r²SCAN run on Nb2Te2Se (C2/m) finished: formation energy = -0.69 eV/atom
r²SCAN+rVV10 run on CsAg3ZrSe4 (P-43m) finished: formation energy = -0.77 eV/atom
r²SCAN run on Ca2 O4 Si1 (P2₁/c, monoclinic) finished: formation energy = -3.32 eV/atom [lab value: formation enthalpy = -2255 kJ/mol (β (larnite), 298.15 K)]
r²SCAN run on Co1 Ir1 La6 Mg2 (I4/m, tetragonal) finished: formation energy = -0.20 eV/atom
r²SCAN+rVV10 run on S6 Tb3 Zr1 (Pnnm, orthorhombic) finished: formation energy = -2.29 eV/atom
r²SCAN run on O6 Pd2 Ra1 Sr1 (P3m1, trigonal) finished: formation energy = -1.58 eV/atom
r²SCAN run on HfMo4C5 (R-3m) finished: formation energy = -0.24 eV/atom
r²SCAN run on Ca5 Zn3 (I4/mcm, tetragonal) finished: formation energy = -0.20 eV/atom